Computed values

Q: What does DFT (r2SCAN) give for Sr<sub>5</sub>In<sub>4</sub>Ga (P4/mmm)?
A: The spectral position of the reflectivity minimum is 550 nm and the reflectance at the dip is 51 %.

Task: estimate the DFT (r2SCAN) result for Sr<sub>4</sub>PtAu<sub>3</sub> (Pmm2).
Answer: spectral position of the reflectivity minimum 440 nm and reflectance at the dip 37 %

Task: estimate the r2SCAN+rVV10 result for SrCu<sub>2</sub>Sb<sub>2</sub>O<sub>4</sub>Se<sub>2</sub> (I4/mmm).
Answer: spectral position of the reflectivity minimum 650 nm and reflectance at the dip 6 %

Task: estimate the DFT (r2SCAN) result for Hf<sub>2</sub>Zr<sub>3</sub>Zn<sub>3</sub> (Immm).
Answer: spectral position of the reflectivity minimum 390 nm and reflectance at the dip 51 %

Q: What does DFT (r2SCAN) give for LaRu<sub>3</sub>B<sub>2</sub> (P6/mmm)?
A: The spectral position of the reflectivity minimum is 520 nm and the reflectance at the dip is 41 %.

Task: estimate the r2SCAN+rVV10 result for TaTe2 (C2/m).
Answer: spectral position of the reflectivity minimum 610 nm and reflectance at the dip 36 %

Q: What does DFT (r2SCAN) give for ScNi2Cu (P4/mmm)?
A: The spectral position of the reflectivity minimum is 470 nm and the reflectance at the dip is 57 %.

Q: What does DFT (r2SCAN) give for Ca2Cu3Ga6 (P-62m)?
A: The spectral position of the reflectivity minimum is 390 nm and the reflectance at the dip is 50 %.

Q: What does DFT (r2SCAN) give for TiNiRhGa (I-4m2)?
A: The spectral position of the reflectivity minimum is 440 nm and the reflectance at the dip is 49 %.

Task: estimate the DFT (r2SCAN) result for YRuIn<sub>5</sub> (P4/mmm).
Answer: spectral position of the reflectivity minimum 650 nm and reflectance at the dip 50 %

Q: What does r2SCAN+rVV10 give for Sr9Bi3N2 (P-3m1)?
A: The spectral position of the reflectivity minimum is 700 nm and the reflectance at the dip is 13 %.

Q: What does DFT (r2SCAN) give for shandite-type Ni3Pb2Se2 (R-3m)?
A: The spectral position of the reflectivity minimum is 700 nm and the reflectance at the dip is 48 %.

Q: What does DFT (r2SCAN) give for Yb<sub>2</sub>CdGe<sub>2</sub> (P4/mbm)?
A: The spectral position of the reflectivity minimum is 520 nm and the reflectance at the dip is 39 %.

Task: estimate the DFT (r2SCAN) result for La<sub>3</sub>Pt<sub>2</sub>Zn<sub>2</sub>Ge<sub>4</sub> (Immm).
Answer: spectral position of the reflectivity minimum 680 nm and reflectance at the dip 44 %

Q: What does DFT (r2SCAN) give for Mn<sub>3</sub>Co<sub>5</sub> (Cmmm)?
A: The spectral position of the reflectivity minimum is 510 nm and the reflectance at the dip is 47 %.

Task: estimate the DFT (r2SCAN) result for BaRu<sub>2</sub>P<sub>2</sub> (I4/mmm).
Answer: spectral position of the reflectivity minimum 440 nm and reflectance at the dip 38 %